At the DFT-PBEsol level, B2 RbCl shows a unit cell volume of 58.76 Å³ and a number of formula units Z of 1.
According to r2SCAN+rVV10, cubic LiAg3I4 in P-43m, No. 215 has a unit cell volume of 271.0 Å³ and a number of atoms in the cell of 8.
According to DFT-PBEsol, trigonal BeZnSe2 in P3m1, No. 156 has a unit cell volume (4 atoms) of 78.57 Å³.
At the PET-MAD-S 1.6 (machine-learned potential) level, InScN2 in P4/mmm shows a unit cell volume of 47.92 Å³, a number of formula units Z of 1 and a volume per atom of 11.98 Å³.
According to DFT-PBEsol, cubic VF3 in Pm-3m, No. 221 has a unit cell volume of 56.31 Å³, a number of formula units Z of 1 and a volume per atom of 14.08 Å³.
At the DFT-PBEsol level, AuCu2Ag in P4/mmm shows a unit cell volume of 56.44 Å³ and a number of formula units Z of 1.
According to SCAN+rVV10, SrPdCd4 in P-6m2 has a unit cell volume of 137.2 Å³ and a number of formula units Z of 1.
According to r2SCAN+D3(BJ), H4CaMgO4 in C2/m has a unit cell volume of 183.7 Å³ and a number of atoms in the cell of 20.
According to MACE-MPA-0 (machine-learned potential), orthorhombic CoFe3B2 in Fmm2, No. 42 has a unit cell volume of 213.8 Å³, a number of formula units Z of 4 and a volume per atom of 8.908 Å³.
At the WC level, B2 CoAl in Pm-3m shows a unit cell volume (Z = 1) of 22.50 Å³.
At the DFT (r2SCAN) level, triclinic Ag2Ir2O5 in P1, No. 1 shows a unit cell volume of 874.8 Å³ and a number of formula units Z of 8.
According to DFT (r2SCAN), Sc3SiC in Pm-3m has a unit cell volume (5 atoms) of 86.41 Å³.
According to SevenNet-l3i5 (machine-learned potential), tetragonal Cu2Ge in P4/nmm, No. 129 has a unit cell volume (Z = 2) of 84.16 Å³.
At the DFT-PBEsol level, monoclinic Mn3VAl2B4 in Cm, No. 8 shows a unit cell volume of 182.1 Å³ and a number of formula units Z of 2.
At the DFT-PBEsol level, rhombohedral Mg5Se4Te in R3m, No. 160 shows a unit cell volume (hexagonal axes) of 824.7 Å³ and a number of formula units Z of 3.
According to DFT (r2SCAN), cubic Tm3Mg5Pd8 in Pm-3m, No. 221 has a unit cell volume of 280.8 Å³ and a number of atoms in the cell of 16.
At the DFT (r2SCAN) level, rhombohedral CoRuPd in R-3m, No. 166 shows a unit cell volume (hexagonal axes) of 236.7 Å³ and a number of atoms in the cell of 18.
According to DFT (LDA), monoclinic BaAu2SiSe2Te2 in C2, No. 5 (remark: doubtful: it relaxed to a cell whose proportions differ from the given one's by over 8%) has a unit cell volume (16 atoms) of 443.7 Å³.
At the DFT (LDA) level, cubic ZrTaMo2 in Fm-3m, No. 225 shows a unit cell volume (16 atoms) of 266.3 Å³.
At the r2SCAN+rVV10 level, Rb3AgU2Se6 in C2/m shows a unit cell volume (24 atoms) of 726.7 Å³.
At the DFT (r2SCAN) level, tetragonal Ni2CuAl3 in P4/mmm, No. 123 shows a unit cell volume of 72.57 Å³ and a number of formula units Z of 1.
According to PET-OMat-S (machine-learned potential), tetragonal W2Ni in I4/mcm, No. 140 has a unit cell volume of 171.6 Å³, a number of atoms in the cell of 12 and a volume per atom of 14.30 Å³.
According to r2SCAN+D3(BJ), rhombohedral YOH in R-3m, No. 166 has a unit cell volume (hexagonal axes) of 225.1 Å³ and a number of atoms in the cell of 18.
According to DFT (r2SCAN), orthorhombic CaGe in Cmcm, No. 63 has a unit cell volume (Z = 8) of 394.1 Å³ and a volume per atom of 24.63 Å³.
According to r2SCAN+rVV10, Ba2Y9P8 in P-3m1 has a unit cell volume of 508.2 Å³, a number of formula units Z of 1 and a volume per atom of 26.75 Å³.
According to PET-OMat-S (machine-learned potential), monoclinic Sn2GeSi7 in Cm, No. 8 has a unit cell volume of 466.9 Å³ and a number of formula units Z of 2.
At the SevenNet-0 (machine-learned potential) level, tetragonal HfTiTaPd in P4mm, No. 99 (remark: doubtful: it relaxed to a cell whose proportions differ from the given one's by over 8%) shows a unit cell volume of 72.02 Å³ and a number of formula units Z of 1.
At the PBE+rVV10L level, trigonal Ti2Se3Te in P3m1, No. 156 shows a unit cell volume of 142.2 Å³ and a number of formula units Z of 1.
At the r2SCAN+U level, triclinic Mg2SnVO6 in P1, No. 1 shows a unit cell volume (10 atoms) of 105.0 Å³ and a volume per atom of 10.50 Å³.
According to DFT-PBEsol, monoclinic GaAl3N4 in C2/m, No. 12 has a unit cell volume (16 atoms) of 137.1 Å³.
According to EAM (force field), tetragonal Fe2Co3 in I4/mmm, No. 139 has a unit cell volume of 113.3 Å³ and a number of atoms in the cell of 10.
At the PET-OMat-S (machine-learned potential) level, Ta3NbPt5 in Imm2 shows a unit cell volume of 298.3 Å³, a number of atoms in the cell of 18 and a volume per atom of 16.57 Å³.